Q: What does PBEsol give for ordered CuAsSe0.5S0.5 [P21/c] (superlattice with a 2 + 2 repeat)?
A: The formation enthalpy is -0.1 eV per atom.